r²SCAN+rVV10 run on cubic C(100) with a Cu₃VS₄(100) overlayer finished: minimum atom–atom distance between film and substrate = 1.73 Å
r²SCAN+rVV10 run on BaAgSb(101̄2) with a HgCdTe₂(112) [zincblende (110)] overlayer finished: ideal work of separation = 0.861 J m⁻², minimum atom–atom distance between film and substrate = 2.63 Å, interfacial dipole = 1.09 eV
the study of adsorption in BEEF-vdW (on RPBE's structures) run on Hf4Ge2N3 (space group P-3m1), (0001) surface, slab: large finished: Bayesian error estimate σ for the adsorption energy of hydrogen (BEEF-vdW) = 0.11 eV, BEEF-vdW ensemble standard deviation of the OH adsorption energy = 0.15 eV, standard deviation of E_ads(H) − E_ads(OH) over the BEEF-vdW ensemble = 0.10 eV
HSE06 run on GaGeTe (gallium germanium telluride) (space group R3̄m), bromine on the tellurium site (remark: further charges may be stable) finished: transition level (+/−) above Ev = 0.83 eV, transition level (+/−) below Ec = 0.07 eV
QSGW run on half-Heusler BiRhZr finished: theoretical band gap = 1.36 eV
r²SCAN run on AlMg₁₄CuO₁₆ (space group P4/mmm) finished: mean atoms-in-molecules (AIM) charge on Cu = 0.63 e, mean atoms-in-molecules (AIM) charge on Mg = 1.74 e, mean atoms-in-molecules (AIM) charge on Al = 2.57 e, mean atoms-in-molecules (AIM) charge on O = -1.73 e
r²SCAN+rVV10 with HSE06 band edges run on OsAs₂(010) on trigonal SiO₂(101̄0) finished: hole barrier from OsAs₂ into SiO₂ = 3.30 eV, electron barrier from SiO₂ into OsAs₂ = -3.31 eV
r²SCAN run on Ir₃RhHf₄ (space group I4/mmm) finished: average volume of hafnium atoms by Bader partitioning = 12.6 Å^3, average volume of rhodium atoms by Bader partitioning = 19.3 Å^3, average volume of iridium atoms by Bader partitioning = 23.5 Å^3
r²SCAN run on Cr₂Y₂Ge₂C (space group C2/m) finished: shortest Cr–C distance = 1.91 Å, shortest Cr–Ge distance = 2.52 Å, shortest Y–C distance = 2.62 Å
r²SCAN with HSE06 band edges run on ordered Ba₁.₅Ca₀.₅Si (space group Ibam), lanthanum on the barium site, 4a (0, 0, 0.25), allowed μi giving the lowest defect ΔHf (remark: further charges may be stable) finished: defect formation energy ΔHD,q (q = +1, EF = EV) = -0.29 eV, defect formation energy ΔHD,q (q = 0, EF = EV) = 0.05 eV
r²SCAN+rVV10 run on Pt₃Si(101̄) with a TiW(110) [bcc (110)] overlayer finished: ideal work of separation = 4.44 J m⁻², minimum atom–atom distance between film and substrate = 2.51 Å, work function of TiW minus that of Pt₃Si = -0.63 eV
r²SCAN run on Zn₄Mg₃Sr₂ (space group Cmce) finished: shortest Mg–Zn distance = 2.77 Å, shortest Sr–Zn distance = 3.14 Å
r²SCAN run on IrRuMnGe (space group F4̄3m) finished: per-atom electron population of the occupied Ge(4s) states = 1.3, occupied Ge 4s band center relative to the Fermi level = -10.35 eV, per-atom electron population of the occupied Ge(4p) states = 2.9, occupied Ge 4p band center relative to the Fermi level = -5.15 eV
r²SCAN run on Ta2Nb3B6 (space group Cmmm) finished: main component Vzz of the EFG tensor at Ta = 5.76 ×10²¹ V/m², ηQ(Ta) = 0.10, magnitude of CQ(Ta) = 442 MHz, position of the highest-frequency peak in the tantalum NQR spectrum = 94.5 MHz
r²SCAN run on Ga₂Mg₃S₆ (space group R3̄m) finished: theoretical band gap = 1.84 eV
r²SCAN run on In3MoO6 (space group Ia-3) finished: net spin moment = 0.00 μB/atom